DFT results

Sc5HfAg4 (space group P4/mmm, tetragonal) by r²SCAN -> first-neighbor distance r(Sc–Ag) 2.94 Å, first-neighbor distance r(Sc–Hf) 3.18 Å
Sc4FeAl3 (space group P4/mmm, tetragonal) by r²SCAN -> first-neighbor distance r(Sc–Fe) 2.77 Å, first-neighbor distance r(Sc–Al) 2.92 Å
CuInSe2 (space group P-4m2) by r2SCAN+rVV10 -> first-neighbor distance r(Cu–Se) 2.41 Å, first-neighbor distance r(In–Se) 2.61 Å
HfZrIr4Zn2 (space group P4/mmm, tetragonal) by r²SCAN -> first-neighbor distance r(Hf–Ir) 2.72 Å, first-neighbor distance r(Ir–Zn) 2.72 Å, first-neighbor distance r(Zr–Ir) 2.73 Å
Sr2ZrO2S2 (space group I4/mmm) by r²SCAN -> first-neighbor distance r(Zr–O) 2.10 Å, first-neighbor distance r(Zr–S) 2.58 Å, first-neighbor distance r(Sr–O) 2.94 Å
Sr2N2F (space group C2/c, monoclinic) by r²SCAN -> shortest N–N bond length 1.33 Å, first-neighbor distance r(Sr–N) 2.43 Å, first-neighbor distance r(Sr–F) 2.54 Å
Ra2CdNpO6 (space group Fm-3m, cubic) by r²SCAN -> first-neighbor distance r(Np–O) 2.06 Å, first-neighbor distance r(Cd–O) 2.28 Å, first-neighbor distance r(Ra–O) 3.08 Å
Ag9InAl2 (space group P4/mmm, tetragonal) by r²SCAN -> shortest Ag–Ag bond length 2.85 Å, first-neighbor distance r(Ag–Al) 2.85 Å, first-neighbor distance r(Ag–In) 2.91 Å
Mn5Si4O14 (space group P-1, triclinic) by r2SCAN+U -> first-neighbor distance r(Si–O) 1.61 Å, first-neighbor distance r(Mn–O) 1.88 Å
VNi6Ir2 (space group C2/m, monoclinic) by r²SCAN -> shortest Ni–Ni bond length 2.46 Å, first-neighbor distance r(V–Ir) 2.51 Å
SrLa2In9 (space group P4/mmm, tetragonal) by r²SCAN -> first-neighbor distance r(La–In) 3.36 Å, shortest In–In bond length 3.37 Å, first-neighbor distance r(Sr–In) 3.38 Å
α-sodium hydroxide (space group Cmcm, orthorhombic) by r2SCAN+rVV10 -> first-neighbor distance r(O–H) 0.96 Å, first-neighbor distance r(Na–O) 2.28 Å
C8H2O3Br2 (space group P-1, triclinic) by r2SCAN+rVV10 -> first-neighbor distance r(C–H) 1.08 Å, first-neighbor distance r(C–O) 1.20 Å, shortest C–C bond length 1.38 Å, first-neighbor distance r(C–Br) 1.88 Å
IrInGa (space group P-62m, hexagonal) by r²SCAN -> first-neighbor distance r(Ir–Ga) 2.59 Å, first-neighbor distance r(Ir–In) 2.76 Å
Yb3GaC (space group Pm-3m, cubic) by r²SCAN -> first-neighbor distance r(Yb–C) 2.41 Å, first-neighbor distance r(Yb–Ga) 3.40 Å
Cs2Pb(TeO3)2 (space group R-3m, rhombohedral) by r²SCAN -> first-neighbor distance r(Te–O) 1.87 Å, first-neighbor distance r(Pb–O) 2.58 Å, first-neighbor distance r(Cs–O) 3.12 Å
Bi4Po2O9Br2 (space group P4mm) by r2SCAN+rVV10 -> first-neighbor distance r(Po–O) 1.99 Å, first-neighbor distance r(Bi–O) 2.22 Å, first-neighbor distance r(Bi–Br) 3.40 Å
FeHfCl6 (space group C2/c, monoclinic) by r2SCAN+U+rVV10 -> first-neighbor distance r(Hf–Cl) 2.44 Å, first-neighbor distance r(Fe–Cl) 2.47 Å
Ca3NiAl3Ge2 (space group P-62m, hexagonal) by r²SCAN -> first-neighbor distance r(Ni–Al) 2.67 Å, first-neighbor distance r(Al–Ge) 2.74 Å, first-neighbor distance r(Ca–Ni) 2.88 Å
Ta3Te4S2 (space group P3m1, trigonal) by r2SCAN+rVV10 -> first-neighbor distance r(Ta–S) 2.53 Å, first-neighbor distance r(Ta–Te) 2.77 Å
CsAc3F10 (space group Fm-3m, cubic) by r²SCAN -> first-neighbor distance r(Ac–F) 2.44 Å, first-neighbor distance r(Cs–F) 3.11 Å
Au(SeO3)Cl (space group P-1, triclinic) by r2SCAN+rVV10 -> first-neighbor distance r(Se–O) 1.71 Å, first-neighbor distance r(Au–O) 1.98 Å, first-neighbor distance r(Au–Cl) 2.27 Å
cadmium iodide (space group R-3m, rhombohedral) by r2SCAN+rVV10 -> first-neighbor distance r(Cd–I) 2.99 Å
RbSmO2 (space group R-3m) by r²SCAN -> first-neighbor distance r(Sm–O) 2.38 Å, first-neighbor distance r(Rb–O) 2.94 Å